Computed values

With SevenNet-l3i5+D3(BJ) (machine-learned potential), we obtain for LuScS$_{2}$BrCl in Pmm2 a conventional cell volume (Z = 1) of 149.7 Å³.

Calculations on CsNbV2O8 in P21/m with r²SCAN yield a conventional cell volume (Z = 4) of 822.2 Å³.

Calculations on CdScInO$_{4}$ (cadmium scandium indium oxide) in R3m with r²SCAN yield a conventional cell volume (hexagonal axes, Z = 3) of 288.2 Å³.

Calculations on wurtzite InN in P6$_{3}$mc with PBE+D3(BJ) yield a conventional cell volume (4 atoms) of 63.02 Å³.

With LAK, we obtain for cubic Mg$_{2}$Ge a conventional cell volume of 261.0 Å³ and a number of atoms in the cell of 12.

With r²SCAN, we obtain for Li$_{8}$TaO$_{6}$ (lithium tantalum oxide) in P-1 a conventional cell volume (15 atoms) of 129.5 Å³ and a volume per atom of 8.630 Å³.

Calculations on YMoN$_{3}$ (yttrium molybdenum nitride) in Ama2 with GGA-PBEsol yield a conventional cell volume (Z = 4) of 286.9 Å³ and a volume per atom of 14.35 Å³.

With GGA-PBEsol, we obtain for wurtzite InAs in P6$_{3}$mc a conventional cell volume (4 atoms) of 112.3 Å³ and a volume per atom of 28.07 Å³.